{"formula": "K₂LiNp₃S₈", "sg": "P1, No. 1", "xc": "HSE06", "calculated band gap Eg [eV]": 1.50}
{"formula": "Bi2ZnO4", "sg": "C2/m", "xc": "r2SCAN", "E_hull [meV/atom]": 61, "cohesive energy [eV/atom]": 3.81, "mass density [g/cm³]": 8.62, "E_form (SOC) [eV/atom]": -1.205}